{"compound": "P63/mmc YSF(0001) on P-3m1 BaMg2As2(0001)", "method": "r2SCAN+rVV10", "interfacial work of separation [J/m²]": 1.01, "minimum interfacial distance [Å]": 1.92, "interface dipole Δ [eV]": 1.37}